With r2SCAN + spin-orbit coupling, we obtain for electrons in AgCuCdSiTe4 in I-4 (remark: The undoped crystal's own electrons and holes change the coefficient by 10 μV/K or more up to 10¹⁸ per cm³ at 900 K, and the second set's often at heavier doping and lower temperature too. Those values hang on the gap, and on giving electrons and holes the same relaxation time. r2SCAN usually makes a gap too narrow. HSE06 gives these bands a gap of 0.96 eV) a thermoelectric power at 600 K and a carrier density of 1e+18 cm⁻³ of -395 uV/K, a thermoelectric power at 600 K and a carrier density of 1e+19 cm⁻³ of -238 uV/K and a thermoelectric power at 600 K and a carrier density of 1e+20 cm⁻³ of -116 uV/K.
Calculations on PtCo2Pd in P3m1, no. 156 with HSE06 hybrid DFT yield a net spin moment of 1.1 μB/atom.
With HSE06 + spin-orbit coupling, we obtain for electrons in the conduction band of pyrite-type CdO2 a max. power factor/τ (T = 300 K) of 19 ×10¹⁰ W/(m K² s), a max. power factor/τ (T = 600 K) of 36 ×10¹⁰ W/(m K² s) and a max. power factor/τ (T = 900 K) of 54 ×10¹⁰ W/(m K² s).
With r2SCAN+U+rVV10, we obtain for MnWO4(SeO3) in P2_1/c, no. 14 an atomic volume of 12 Å^3/atom.
Calculations on nitrogen at the oxygen position in double perovskite Ba2ZnMoO6 with DD-RSH-CAM yield a (3+/2+) defect level above the top of the valence band of 2.08 eV and a (3+/2+) defect level below the bottom of the conduction band of 2.43 eV.
Calculations on UZr3N4 in P2/c, no. 13 with r2SCAN meta-GGA yield a U 6d PDOS per atom integrated over occupied states of 2.0, an occupied U 6d band center relative to the Fermi level of -4.47 eV, a U 5f PDOS per atom integrated over occupied states of 2.9, an occupied U 5f band center relative to the Fermi level of -1.32 eV, a Zr 4d PDOS per atom integrated over occupied states of 2.4 and an occupied Zr 4d band center relative to the Fermi level of -3.76 eV.
With HSE06 hybrid DFT, we obtain for MnCr2O8 in P-3, no. 147 (up-up-down spin configuration) a net spin moment of 0.1 μB/atom.
Calculations on BaMgAsH in P3m1, no. 156 with WC yield an atomic volume of 22 Å^3/atom.